{"formula": "KTlCo₂Cl₆", "sg": "#15", "xc": "r2SCAN+U+rVV10", "Co-site V_zz [×10²¹ V/m²]": -0.75, "η of the EFG at Co": 0.92, "abs(C_Q) for Co [MHz]": 7.61, "highest Co NQR frequency [MHz]": 1.48}
{"formula": "beta-molybdenum digermanide", "xc": "r²SCAN", "Mo-site V_zz [×10²¹ V/m²]": -2.55, "η of the EFG at Mo": 0.00, "abs(C_Q) for Mo [MHz]": 1.36, "highest Mo NQR frequency [MHz]": 0.408, "Ge-site V_zz [×10²¹ V/m²]": -0.68, "η of the EFG at Ge": 0.00}